Crystal	Space group	Theory	Cell volume V (hexagonal axes) [Å³]	Number of atoms in the cell
CdHg4S3Te2	R3m	DFT-PBEsol	862.2	30